Within DFT (r2SCAN), Pt15B16As (Cm) is found to have a unit cell volume (Z = 2) of 759.7 Å³.
trigonal LiNbO3 was studied in DFT (PBE), where its unit cell volume (hexagonal axes) equals 325.6 Å³ and its number of formula units Z equals 6.